Simulation summary

Q: What does r²SCAN give for La3AgIn3Ge2 (space group P-62m, hexagonal)?
A: The optical absorption per unit volume of a small spherical particle in water between 400 and 700 nm is 13 μm²/μm³ and the optical absorption per unit volume of a small spherical particle in water between 700 and 1350 nm is 4.3 μm²/μm³.

Q: What does GGA-PBEsol give for Rh2In3 (space group P-3m1, trigonal)?
A: The formation energy from the elements is -0.37 eV/atom.

Task: estimate the r²SCAN result for FePd10B3 (space group Fm-3m, cubic).
Answer: density 10.29 g/cm3, energy above the convex hull of competing phases 89 meV/atom, E_coh per atom 4.75 eV/atom and density of states at the Fermi level 0.32 per eV per atom

Q: What does r²SCAN give for Y3NiIn3Ga2 (space group P-62m, hexagonal)?
A: The Y 4d projected DOS at the Fermi level (states/eV per Y atom) is 0.48, the Ni 3d projected DOS at the Fermi level (states/eV per Ni atom) is 0.18, the In 5s projected DOS at the Fermi level (states/eV per In atom) is 0.017, the In 5p projected DOS at the Fermi level (states/eV per In atom) is 0.15, the Ga 4s projected DOS at the Fermi level (states/eV per Ga atom) is 0.012 and the Ga 4p projected DOS at the Fermi level (states/eV per Ga atom) is 0.12.

Q: What does HSE06 with spin–orbit coupling give for p-type conduction in Zn2OSe (space group I-42d, tetragonal)?
A: The Seebeck coefficient at 300 K and a carrier concentration of 1e+18 cm⁻³ is 698 μV/K, the Seebeck coefficient at 300 K and a carrier concentration of 1e+19 cm⁻³ is 500 μV/K, the Seebeck coefficient at 300 K and a carrier concentration of 1e+20 cm⁻³ is 303 μV/K and the Seebeck coefficient at 300 K and a carrier concentration of 1e+21 cm⁻³ is 120 μV/K.

Task: estimate the r²SCAN result for pentabismuth heptaoxide nitrate (Bi5O7(NO3)) (space group P2_1/c, monoclinic).
Answer: B/G ratio 1.69, P-wave velocity V_P 2.88 km/s, shear wave velocity 1.66 km/s, mean sound velocity v_m 1.84 km/s, Debye temp. 215 K and theoretical minimum κ_L 0.53 W m⁻¹ K⁻¹

Task: estimate the r2SCAN+rVV10 result for amorphous Hf93Al7 oxynitride with 50% N (remark: a learned potential made the glass).
Answer: average BEC of Al 2.96 e, average BEC of Hf 4.88 e, average BEC of N -3.31 e and average BEC of O -2.71 e

Q: What does HSE give for V_Si in SnSiSe3 (space group P2_1/c, monoclinic) (remark: further charges may be stable)?
A: The (2+/0) defect level above the top of the valence band is 0.29 eV, the (2+/0) defect level below the bottom of the conduction band is 1.92 eV, the (0/2-) defect level above the top of the valence band is 0.51 eV, the (0/2-) defect level below the bottom of the conduction band is 1.70 eV, the (2-/4-) defect level above the top of the valence band is 1.78 eV and the (2-/4-) defect level below the bottom of the conduction band is 0.43 eV.